Calculated properties

Calculations on GdNiO2 (P4/mmm) (at 8 GPa) with TASK yield an average DOS within approximately ±0.2 eV of the Fermi level of 0.138 states/eV per atom, a near-EF spin polarization of 34.41 % and a largest local magnetic moment (spin contribution) of 6.760 μ_B.